With r2SCAN+rVV10, we obtain for the lead selenide (100) [Fm-3m]/lanthanum nitride (100) [Fm-3m] interface an interfacial work of separation of 0.697 J/m2, a minimum distance across the interface d_min of 2.65 Å and an interface dipole of 1.26 eV.
Calculations on the Bi2Al4O9(100) [Pbam]/tungsten diselenide (0001) [P63/mmc] interface with r2SCAN+rVV10 yield an interfacial work of separation of 0.15 J/m2, a minimum distance across the interface d_min of 3.50 Å and an interface dipole of 0.09 eV.
With r2SCAN+rVV10, we obtain for P6422 TaSi2(10-10) on Pbam PbZrO3(100) (remark: this method failed a lab check: work of separation) an interfacial work of separation of 1.73 J/m2.
Calculations on the AlInP2(112) [P-4m2] [zincblende (110)]/strontium cyanamide (01-12) [R-3m] interface with r2SCAN+rVV10 yield an interfacial work of separation of 1.16 J/m2, a minimum distance across the interface d_min of 2.00 Å and an interface dipole of 2.80 eV.
With r2SCAN+rVV10, we obtain for the lead sulfide (100) [Fm-3m]/iridium triarsenide (100) [Im-3] interface an interfacial work of separation of 0.53 J/m2, a minimum distance across the interface d_min of 2.33 Å and an interface dipole of -0.62 eV.
Calculations on the zirconia(001) [P42/nmc]/strontium pyroborate (101) [P21/c] interface, coincidence cell 3 with r2SCAN+rVV10 yield an interfacial work of separation of 0.877 J/m2, a minimum distance across the interface d_min of 2.00 Å and an interface dipole of 2.14 eV.
With r2SCAN+rVV10, we obtain for two-layer VCl2 a work of adhesion of 0.204 J/m2, an interlayer shear stiffness of 12.8 GPa/nm and an interlayer gap between outermost atomic planes of 3.026 Å.
With r2SCAN+rVV10, we obtain for Fm-3m Pb(100) on I4/mcm BaTe2(112) (remark: this method failed a lab check: work of separation) an interfacial work of separation of 0.559 J/m2.